{"formula": "CaPdIn3", "sg": "Pnma", "xc": "DFT-r2SCAN", "hull distance [meV per atom]": 37, "cohesive energy (E_coh) [eV/atom]": 3.25, "density of states at the Fermi level [per eV per atom]": 0.33, "bare electronic specific heat coefficient γ [mJ/(mol K²)]": 3.85, "ρ_calc [g/cc]": 6.89}
{"formula": "LaPt2SnP", "sg": "P4/nmm, tetragonal", "xc": "DFT-r2SCAN", "hull distance [meV per atom]": 109, "cohesive energy (E_coh) [eV/atom]": 5.45, "density of states at the Fermi level [per eV per atom]": 0.51, "bare electronic specific heat coefficient γ [mJ/(mol K²)]": 6.00, "ρ_calc [g/cc]": 11.02, "heat of formation with spin-orbit effects included [eV/atom]": -1.046}
{"formula": "MnPd4Pt2", "sg": "P1, triclinic", "xc": "DFT-r2SCAN", "hull distance [meV per atom]": 54, "cohesive energy (E_coh) [eV/atom]": 4.65, "density of states at the Fermi level [per eV per atom]": 1.27, "bare electronic specific heat coefficient γ [mJ/(mol K²)]": 20.86, "ρ_calc [g/cc]": 13.75, "heat of formation with spin-orbit effects included [eV/atom]": -0.218}
{"formula": "BaLa2Zn", "sg": "P4/mmm, tetragonal", "xc": "DFT-r2SCAN", "hull distance [meV per atom]": 75, "cohesive energy (E_coh) [eV/atom]": 2.95, "density of states at the Fermi level [per eV per atom]": 0.88, "bare electronic specific heat coefficient γ [mJ/(mol K²)]": 8.28, "ρ_calc [g/cc]": 5.24}
{"formula": "Pd8Bi2P", "sg": "Immm, orthorhombic", "xc": "DFT-r2SCAN", "hull distance [meV per atom]": 43, "cohesive energy (E_coh) [eV/atom]": 4.01, "density of states at the Fermi level [per eV per atom]": 0.37, "bare electronic specific heat coefficient γ [mJ/(mol K²)]": 9.7, "ρ_calc [g/cc]": 11.62, "heat of formation with spin-orbit effects included [eV/atom]": -0.264}
{"formula": "SrRhSn3", "sg": "I4mm", "xc": "DFT-r2SCAN", "hull distance [meV per atom]": 8, "cohesive energy (E_coh) [eV/atom]": 3.99, "density of states at the Fermi level [per eV per atom]": 0.35, "bare electronic specific heat coefficient γ [mJ/(mol K²)]": 4.15, "ρ_calc [g/cc]": 7.07, "heat of formation with spin-orbit effects included [eV/atom]": -0.589}
{"formula": "Mg2VCo5B2", "sg": "P4/mbm, tetragonal", "xc": "DFT-r2SCAN", "hull distance [meV per atom]": 107, "cohesive energy (E_coh) [eV/atom]": 4.55, "density of states at the Fermi level [per eV per atom]": 0.25, "bare electronic specific heat coefficient γ [mJ/(mol K²)]": 5.9, "ρ_calc [g/cc]": 6.57}
{"formula": "GdHI", "sg": "R-3m, rhombohedral", "xc": "r²SCAN+rVV10", "hull distance [meV per atom]": 0.0, "cohesive energy (E_coh) [eV/atom]": 3.86, "density of states at the Fermi level [per eV per atom]": 0.10, "bare electronic specific heat coefficient γ [mJ/(mol K²)]": 0.72, "ρ_calc [g/cc]": 6.63, "heat of formation with spin-orbit effects included [eV/atom]": -1.163}
{"formula": "Mg5Rh2", "sg": "R-3m, rhombohedral", "xc": "DFT-r2SCAN", "hull distance [meV per atom]": 0.0, "cohesive energy (E_coh) [eV/atom]": 3.16, "density of states at the Fermi level [per eV per atom]": 0.25, "bare electronic specific heat coefficient γ [mJ/(mol K²)]": 4.13, "ρ_calc [g/cc]": 4.50}
{"formula": "CrNbTe5", "sg": "P21/m, monoclinic", "xc": "r²SCAN+rVV10", "hull distance [meV per atom]": 3, "cohesive energy (E_coh) [eV/atom]": 3.72, "density of states at the Fermi level [per eV per atom]": 0.16, "bare electronic specific heat coefficient γ [mJ/(mol K²)]": 2.59, "ρ_calc [g/cc]": 6.74, "heat of formation with spin-orbit effects included [eV/atom]": -0.421}
{"formula": "LaCuGa11", "sg": "C2/m, monoclinic", "xc": "DFT-r2SCAN", "hull distance [meV per atom]": 148, "cohesive energy (E_coh) [eV/atom]": 3.12, "density of states at the Fermi level [per eV per atom]": 0.39, "bare electronic specific heat coefficient γ [mJ/(mol K²)]": 12.0, "ρ_calc [g/cc]": 6.79}
{"formula": "Mn2CoPd", "sg": "P4/mmm, tetragonal", "xc": "DFT-r2SCAN", "hull distance [meV per atom]": 61, "cohesive energy (E_coh) [eV/atom]": 4.13, "density of states at the Fermi level [per eV per atom]": 0.30, "bare electronic specific heat coefficient γ [mJ/(mol K²)]": 2.84, "ρ_calc [g/cc]": 8.54}
{"formula": "PdIrO4", "sg": "P2/m, monoclinic", "xc": "DFT-r2SCAN", "hull distance [meV per atom]": 0.0, "cohesive energy (E_coh) [eV/atom]": 4.48, "density of states at the Fermi level [per eV per atom]": 0.18, "bare electronic specific heat coefficient γ [mJ/(mol K²)]": 2.58, "ρ_calc [g/cc]": 9.41, "heat of formation with spin-orbit effects included [eV/atom]": -0.734}
{"formula": "ReTc2Se4", "sg": "P1, triclinic", "xc": "DFT-r2SCAN", "hull distance [meV per atom]": 1, "cohesive energy (E_coh) [eV/atom]": 4.82, "density of states at the Fermi level [per eV per atom]": 0.20, "bare electronic specific heat coefficient γ [mJ/(mol K²)]": 3.29, "ρ_calc [g/cc]": 7.79, "heat of formation with spin-orbit effects included [eV/atom]": -0.491}
{"formula": "LaIr2Al5", "sg": "Immm, orthorhombic", "xc": "DFT-r2SCAN", "hull distance [meV per atom]": 45, "cohesive energy (E_coh) [eV/atom]": 5.38, "density of states at the Fermi level [per eV per atom]": 0.42, "bare electronic specific heat coefficient γ [mJ/(mol K²)]": 7.84, "ρ_calc [g/cc]": 7.37, "heat of formation with spin-orbit effects included [eV/atom]": -0.854}
{"formula": "Au3In2Ga2", "sg": "C2/m, monoclinic", "xc": "DFT-r2SCAN", "hull distance [meV per atom]": 90, "cohesive energy (E_coh) [eV/atom]": 3.14, "density of states at the Fermi level [per eV per atom]": 0.33, "bare electronic specific heat coefficient γ [mJ/(mol K²)]": 5.46, "ρ_calc [g/cc]": 10.94, "heat of formation with spin-orbit effects included [eV/atom]": -0.191}
{"formula": "Sr2RuZnN", "sg": "P4/mmm, tetragonal", "xc": "DFT-r2SCAN", "hull distance [meV per atom]": 68, "cohesive energy (E_coh) [eV/atom]": 3.62, "density of states at the Fermi level [per eV per atom]": 0.45, "bare electronic specific heat coefficient γ [mJ/(mol K²)]": 5.35, "ρ_calc [g/cc]": 5.37}
{"formula": "Sc2Zn5Al", "sg": "Amm2, orthorhombic", "xc": "DFT-r2SCAN", "hull distance [meV per atom]": 37, "cohesive energy (E_coh) [eV/atom]": 2.72, "density of states at the Fermi level [per eV per atom]": 0.43, "bare electronic specific heat coefficient γ [mJ/(mol K²)]": 8.08, "ρ_calc [g/cc]": 5.66}
{"formula": "MnRuSi2", "sg": "Pmma, orthorhombic", "xc": "DFT-r2SCAN", "hull distance [meV per atom]": 141, "cohesive energy (E_coh) [eV/atom]": 5.10, "density of states at the Fermi level [per eV per atom]": 0.41, "bare electronic specific heat coefficient γ [mJ/(mol K²)]": 3.88, "ρ_calc [g/cc]": 7.62}
{"formula": "Sc2ZrZn6", "sg": "P6/mmm, hexagonal", "xc": "DFT-r2SCAN", "hull distance [meV per atom]": 9, "cohesive energy (E_coh) [eV/atom]": 2.90, "density of states at the Fermi level [per eV per atom]": 0.54, "bare electronic specific heat coefficient γ [mJ/(mol K²)]": 11.52, "ρ_calc [g/cc]": 6.20}
{"formula": "Ag14AuTe", "sg": "Amm2, orthorhombic", "xc": "DFT-r2SCAN", "hull distance [meV per atom]": 63, "cohesive energy (E_coh) [eV/atom]": 2.84, "density of states at the Fermi level [per eV per atom]": 0.28, "bare electronic specific heat coefficient γ [mJ/(mol K²)]": 10.4, "ρ_calc [g/cc]": 10.59, "heat of formation with spin-orbit effects included [eV/atom]": 0.029}
{"formula": "La2Pd4Al3Sn", "sg": "P-4m2, tetragonal", "xc": "DFT-r2SCAN", "hull distance [meV per atom]": 44, "cohesive energy (E_coh) [eV/atom]": 4.71, "density of states at the Fermi level [per eV per atom]": 0.60, "bare electronic specific heat coefficient γ [mJ/(mol K²)]": 14.3, "ρ_calc [g/cc]": 7.34, "heat of formation with spin-orbit effects included [eV/atom]": -0.882}
{"formula": "eta-W6Co6C", "xc": "DFT-r2SCAN", "hull distance [meV per atom]": 40, "cohesive energy (E_coh) [eV/atom]": 6.43, "density of states at the Fermi level [per eV per atom]": 0.73, "bare electronic specific heat coefficient γ [mJ/(mol K²)]": 22.5, "ρ_calc [g/cc]": 15.12, "heat of formation with spin-orbit effects included [eV/atom]": 0.023}
{"formula": "Sc2Rh3Zn", "sg": "P-3m1", "xc": "DFT-r2SCAN", "hull distance [meV per atom]": 0.0, "cohesive energy (E_coh) [eV/atom]": 5.24, "density of states at the Fermi level [per eV per atom]": 0.23, "bare electronic specific heat coefficient γ [mJ/(mol K²)]": 3.30, "ρ_calc [g/cc]": 8.40}
{"formula": "FeSi", "sg": "Pm-3m", "experiment": "FeSi (P213): density = 6.16 g/cm³ (X-ray); FeSi (cubic, P213): Sommerfeld coefficient = 5.1 mJ/(mol K²) (linear term below 0.1 K, from defect-induced carriers)", "xc": "DFT-r2SCAN", "hull distance [meV per atom]": 7, "cohesive energy (E_coh) [eV/atom]": 4.94, "density of states at the Fermi level [per eV per atom]": 0.13, "bare electronic specific heat coefficient γ [mJ/(mol K²)]": 0.60, "ρ_calc [g/cc]": 6.87}
{"formula": "Ba3Sr", "sg": "P4/mmm, tetragonal", "xc": "DFT-r2SCAN", "hull distance [meV per atom]": 0.0, "cohesive energy (E_coh) [eV/atom]": 2.00, "density of states at the Fermi level [per eV per atom]": 0.69, "bare electronic specific heat coefficient γ [mJ/(mol K²)]": 6.56, "ρ_calc [g/cc]": 3.19}
{"formula": "ZrPdSi", "sg": "P21/m, monoclinic", "xc": "DFT-r2SCAN", "hull distance [meV per atom]": 9, "cohesive energy (E_coh) [eV/atom]": 5.85, "density of states at the Fermi level [per eV per atom]": 0.29, "bare electronic specific heat coefficient γ [mJ/(mol K²)]": 2.07, "ρ_calc [g/cc]": 7.61}
{"formula": "Zr2Ru3Ga2", "sg": "C2/m", "xc": "DFT-r2SCAN", "hull distance [meV per atom]": 85, "cohesive energy (E_coh) [eV/atom]": 5.70, "density of states at the Fermi level [per eV per atom]": 0.55, "bare electronic specific heat coefficient γ [mJ/(mol K²)]": 9.10, "ρ_calc [g/cc]": 9.07}
{"formula": "NiCu5Ga2", "sg": "Pbam, orthorhombic", "xc": "DFT-r2SCAN", "hull distance [meV per atom]": 28, "cohesive energy (E_coh) [eV/atom]": 3.86, "density of states at the Fermi level [per eV per atom]": 0.36, "bare electronic specific heat coefficient γ [mJ/(mol K²)]": 6.80, "ρ_calc [g/cc]": 8.97}
{"formula": "Y8PdAg2", "sg": "C2/m, monoclinic", "xc": "DFT-r2SCAN", "hull distance [meV per atom]": 51, "cohesive energy (E_coh) [eV/atom]": 4.14, "density of states at the Fermi level [per eV per atom]": 0.85, "bare electronic specific heat coefficient γ [mJ/(mol K²)]": 22.0, "ρ_calc [g/cc]": 5.65}
{"formula": "Y5Ru2Te2", "sg": "Cmcm, orthorhombic", "xc": "r²SCAN+rVV10", "hull distance [meV per atom]": 32, "cohesive energy (E_coh) [eV/atom]": 5.32, "density of states at the Fermi level [per eV per atom]": 0.35, "bare electronic specific heat coefficient γ [mJ/(mol K²)]": 7.29, "ρ_calc [g/cc]": 6.45, "heat of formation with spin-orbit effects included [eV/atom]": -0.863}
{"formula": "V", "sg": "Im-3m", "experiment": "cohesive energy = 502 kJ/mol (heat of atomization), Sommerfeld coefficient = 9.8 mJ/(mol K²) (bcc), density = 6 g/cm³ (cubic)", "xc": "DFT-r2SCAN", "hull distance [meV per atom]": 0.0, "cohesive energy (E_coh) [eV/atom]": 4.67, "density of states at the Fermi level [per eV per atom]": 1.67, "bare electronic specific heat coefficient γ [mJ/(mol K²)]": 3.94, "ρ_calc [g/cc]": 6.38}